Calculated properties

When CdHg4SeTe4 (Imm2) is calculated with Stillinger-Weber (force field), the unit-cell volume is 651.9 Å³, the number of formula units Z is 2 and the volume per atom is 32.59 Å³.
We ran MS-PBEl on CsKS (Pnma) and found that its cell volume V is 449.4 Å³ and its number of atoms in the cell is 12.